{"formula": "TaAg", "sg": "Cmme", "xc": "r2SCAN meta-GGA", "conventional cell volume (8 atoms) [Å³]": 141.0}
{"formula": "SnW2Se6", "sg": "P312", "xc": "r²SCAN+rVV10", "conventional cell volume (54 atoms) [Å³]": 1240}
{"formula": "Mo2HfN2", "sg": "Immm", "xc": "r²SCAN+SOC", "unit-cell volume [Å³]": 119.5, "number of formula units Z": 2}
{"formula": "Sb3Se4", "sg": "R-3m", "xc": "DFT-LDA", "cell volume (hexagonal axes, 21 atoms) [Å³]": 538.1}
{"formula": "TiWRuAl", "sg": "F-43m", "xc": "PET-MAD-S 1.6 (machine-learned potential)", "conventional cell volume [Å³]": 237.6, "number of atoms in the cell": 16}
{"formula": "Th2SiTe2", "sg": "R-3m", "xc": "HSE06+D3", "cell volume (hexagonal axes) [Å³]": 482.1, "number of atoms in the cell": 15}
{"formula": "MnRbTe2", "sg": "I-4m2", "xc": "SCAN+rVV10", "unit cell volume [Å³]": 274.7, "number of atoms in the cell": 8}
{"formula": "Mo2CrNbC2N2", "sg": "P-3m1", "xc": "DFT (PBEsol)", "cell volume V (Z = 2) [Å³]": 156.1}
{"formula": "HfGeSi4N8", "sg": "Pm", "xc": "PET-OMat-S (machine-learned potential)", "cell volume V [Å³]": 167.5, "number of formula units Z": 1}
{"formula": "Co4PbSrC4", "sg": "I422", "xc": "HSE06 hybrid DFT", "cell volume V (20 atoms) [Å³]": 314.0}
{"formula": "MoRbTeO6", "sg": "P312", "xc": "DFT (PBEsol)", "unit cell volume [Å³]": 152.1, "number of formula units Z": 1, "volume per atom [Å³]": 16.90}
{"formula": "Zn2AuAgY4", "sg": "Pmm2", "xc": "MACE-MPA-0 (machine-learned potential)", "unit cell volume (8 atoms) [Å³]": 187.6}
{"formula": "SnLiNaO3", "sg": "C2/m", "xc": "r2SCAN meta-GGA", "conventional cell volume [Å³]": 265.0, "number of atoms in the cell": 24}
{"formula": "Nb4Fe2BaO14", "sg": "P-1", "xc": "r²SCAN+U", "unit cell volume (21 atoms) [Å³]": 355.1}
{"formula": "AlInHf2", "sg": "P4/mmm", "xc": "vdW-DF2", "cell volume V [Å³]": 85.64, "number of formula units Z": 1, "volume per atom [Å³]": 21.41}
{"formula": "ZnPb4SeTe4", "sg": "Cm", "xc": "r2SCAN meta-GGA", "cell volume [Å³]": 680.8, "number of formula units Z": 2}
{"formula": "ZnSrSi", "sg": "P63/mmc", "xc": "r2SCAN meta-GGA", "unit cell volume (6 atoms) [Å³]": 143.0, "volume per atom [Å³]": 23.83}
{"formula": "In3PAsSb", "sg": "Cm", "xc": "PET-MAD-S 1.6 (machine-learned potential)", "unit-cell volume (Z = 4) [Å³]": 706.5}
{"formula": "PtNiTe2", "sg": "R3m", "xc": "DFT (PBEsol)", "cell volume V (hexagonal axes) [Å³]": 248.6, "number of atoms in the cell": 12}
{"formula": "CuYPbS3", "sg": "Pnma", "xc": "r2SCAN meta-GGA", "volume of the unit cell (Z = 4) [Å³]": 522.7}
{"formula": "Si5C4Ge", "sg": "I-4m2", "xc": "MS-B86bl", "volume of the unit cell [Å³]": 240.9, "number of formula units Z": 2}
{"formula": "barium manganese arsenide", "sg": "I4/mmm", "xc": "PBE0", "unit cell volume [Å³]": 241.5, "number of atoms in the cell": 10}
{"formula": "KCrOsO6", "sg": "Imma", "xc": "r²SCAN+rVV10", "unit-cell volume (Z = 4) [Å³]": 484.2, "volume per atom [Å³]": 13.45}
{"formula": "MoCu5", "sg": "Cm", "xc": "DFT-LDA", "cell volume V (12 atoms) [Å³]": 140.7}
{"formula": "zirconium(IV) selenide", "sg": "Cmc21", "xc": "r²SCAN+rVV10", "unit-cell volume [Å³]": 312.2, "number of formula units Z": 4, "volume per atom [Å³]": 26.01}
{"formula": "LuMn2Ge2", "sg": "Fmmm", "xc": "r2SCAN meta-GGA", "remark": "doubtful", "unit-cell volume [Å³]": 350.7, "number of formula units Z": 4}
{"formula": "germanium monoselenide", "sg": "Pmn21", "xc": "r²SCAN+D4", "unit cell volume [Å³]": 95.12, "number of atoms in the cell": 4}
{"formula": "Bi3Hf2Cu", "sg": "P-4m2", "xc": "OFR2", "cell volume V (6 atoms) [Å³]": 137.3}
{"formula": "NbInP2Br2", "sg": "P2/m", "xc": "vdW-DF-C09", "unit cell volume (6 atoms) [Å³]": 145.6}
{"formula": "Sr2Sb3AsP2", "sg": "P1", "xc": "PET-OMat-S (machine-learned potential)", "cell volume [Å³]": 233.5, "number of formula units Z": 1}
{"formula": "Ag3Pd5", "sg": "Cmmm", "xc": "HSE06 hybrid DFT", "cell volume [Å³]": 253.9, "number of formula units Z": 2, "volume per atom [Å³]": 15.87}
{"formula": "MnSr2OS3", "sg": "P1", "xc": "r2SCAN meta-GGA", "unit cell volume [Å³]": 1760, "number of atoms in the cell": 77}